Sn2SiGeS4Se4 in C2 | r2SCAN meta-GGA | unit-cell volume 671.0 Å³ | number of atoms in the cell 24
β-CuI in P-3m1 | r2SCAN+rVV10 | volume of the unit cell 105.1 Å³ | number of formula units Z 2
K3Mg2USe6 in C2/m | r2SCAN+rVV10 | unit cell volume 639.8 Å³ | number of atoms in the cell 24
In3Y2SbTe6 in Cm | DFT (PBEsol) | conventional cell volume (24 atoms) 777.8 Å³
MgCd2HgSeTe3 in Cm | HISS+SOC | cell volume 523.6 Å³ | number of formula units Z 2 | volume per atom 32.73 Å³
Zr9SnO20 in C2/m | r2SCAN meta-GGA | unit cell volume 768.0 Å³ | number of formula units Z 2
Ga2Se5 in I4/m | SevenNet-0 (machine-learned potential) | volume of the unit cell (14 atoms) 374.1 Å³ | volume per atom 26.72 Å³
Mg4IrRhGe2 in P-6m2 | HISS | cell volume (Z = 1) 136.5 Å³